| formula | space group | functional | result |
|---|---|---|---|
| LiLa₂TaS₄O₂ | P1 | BLYP | volume of the conventional unit cell 216.5 Å³; number of formula units Z 1 |
| OsAsSe | P2₁/c | r2SCAN | unit cell volume 214.0 Å³; number of atoms in the cell 12 |
| Y₂TaNbO₈ | C222 | SevenNet-l3i5 (machine-learned potential) | cell volume V 364.1 Å³; number of formula units Z 2; volume per atom 15.17 Å³ |
| Zr₃PtPdNiAl₃ | P6̄ | r2SCAN | unit cell volume (Z = 1) 153.8 Å³ |
| Hf₃IrSi₄ | Pm | LDA | volume of the conventional unit cell 124.1 Å³; number of atoms in the cell 8 |
| Sn₃PbO₈ | Immm | PBE+D3 | unit-cell volume 317.8 Å³; number of formula units Z 2 |
| PbTiO2S | P4/mmm | r2SCAN | unit cell volume (Z = 1) 76.68 Å³; volume per atom 15.34 Å³ |
| Pb₄MgTiNb₂O₁₂ | Pmm2 | r2SCAN | unit cell volume (20 atoms) 264.4 Å³ |